- Nb4CoIr3Pb4 [P-43m]: DFT-r2SCAN cell volume V 241.7 Å³, number of atoms in the cell 12
- ScMnRhPt [No. 216]: rMS-RPBEl cell volume V (Z = 4) 253.8 Å³